With r²SCAN, we obtain for K<sub>2</sub>Sn(BO<sub>3</sub>)<sub>2</sub> in R-3m a mean Bader basin volume (K) of 17.3 Å³, a mean Bader basin volume (Sn) of 9.5 Å³, a mean Bader basin volume (B) of 1.7 Å³ and a mean Bader basin volume (O) of 15.0 Å³.
Calculations on Sr3CaCu2O6 in Cm (at 600 K) with r²SCAN yield a lattice thermal conductivity (a) of 3.0 W/(m K), a lattice thermal conductivity (b) of 3.5 W/(m K) and a lattice thermal conductivity (c) of 2.4 W/(m K).